crystal; space group; theory; largest imaginary phonon frequency (r2SCAN+U, reported as negative, 0 if none) [1/cm]; phonon ω_max (r2SCAN+U) [1/cm]; mean phonon wavenumber at the r²SCAN+U level [1/cm]; ω_upper/ω_lower of the lowest-lying phonon gap (r2SCAN+U, 1 if none); E_ZPE (r²SCAN+U) [meV atom⁻¹]; r2SCAN+U vibrational entropy S_vib at 298 K [J/(mol K)]
RbNaMo2O4; R-3m; harmonic phonons (r2SCAN+U, with PBEsol+U's Born charges); 0; 587; 302; 1.18; 56.2; 173.6